Simulation summary

DFT-r2SCAN predicts that Y3TiPd12 in P4/mmm has an ε_1 at 633 nm of 6.9 and an ε_2 at 633 nm of 23. DFT-r2SCAN predicts that Ba6Pt2S in #148 has an ε_1 at 633 nm of -0.82 and an ε_2 at 633 nm of 4.6.